Simulation summary

We ran r²SCAN+U on tetragonal MgInCrO<sub>4</sub> [P4<sub>1</sub>22, tetragonal] (at a temperature of 300 K) and found that its frequency ω at which the normalized cumulative κ<sub>L</sub> reaches 50% is 71 cm⁻¹ and its frequency ω at which the normalized cumulative κ<sub>L</sub> reaches 90% is 195 cm⁻¹.
When monoclinic IrAsS<sub>4</sub> [C2/m, monoclinic] (at a temperature of 600 K) is calculated with r²SCAN+rVV10, the frequency ω at which the normalized cumulative κ<sub>L</sub> reaches 50% is 69 cm⁻¹ and the frequency ω at which the normalized cumulative κ<sub>L</sub> reaches 90% is 158 cm⁻¹.
We ran r²SCAN on BaSrCaSeO6 [F-43m] (at 300 K) and found that its frequency ω at which the normalized cumulative κ<sub>L</sub> reaches 50% is 93 cm⁻¹ and its frequency ω at which the normalized cumulative κ<sub>L</sub> reaches 90% is 462 cm⁻¹.
When rhombohedral Rb<sub>2</sub>Pt(IO<sub>3</sub>)<sub>6</sub> [R-3, rhombohedral] (at a temperature of 300 K) is calculated with r²SCAN, the frequency ω at which the normalized cumulative κ<sub>L</sub> reaches 50% is 34 cm⁻¹ and the frequency ω at which the normalized cumulative κ<sub>L</sub> reaches 90% is 131 cm⁻¹.
When cubic Mg<sub>6</sub>HfS<sub>8</sub> [Fm-3m, cubic] (at a temperature of 300 K) is calculated with r²SCAN, the frequency ω at which the normalized cumulative κ<sub>L</sub> reaches 50% is 63 cm⁻¹ and the frequency ω at which the normalized cumulative κ<sub>L</sub> reaches 90% is 235 cm⁻¹.
We ran r²SCAN+rVV10 on monoclinic aluminum selenide (Al<sub>2</sub>Se<sub>3</sub>) [Cc, monoclinic] (at a temperature of 300 K) and found that its frequency ω at which the normalized cumulative κ<sub>L</sub> reaches 50% is 43 cm⁻¹ and its frequency ω at which the normalized cumulative κ<sub>L</sub> reaches 90% is 101 cm⁻¹.
We ran r²SCAN on B2 RhIn (at a temperature of 300 K) and found that its frequency ω at which the normalized cumulative κ<sub>L</sub> reaches 50% is 100 cm⁻¹ and its frequency ω at which the normalized cumulative κ<sub>L</sub> reaches 90% is 156 cm⁻¹.
When trigonal MgHgSe<sub>2</sub> [P3m1, trigonal] (at a temperature of 300 K) is calculated with r²SCAN+rVV10, the frequency ω at which the normalized cumulative κ<sub>L</sub> reaches 50% is 59 cm⁻¹ and the frequency ω at which the normalized cumulative κ<sub>L</sub> reaches 90% is 93 cm⁻¹.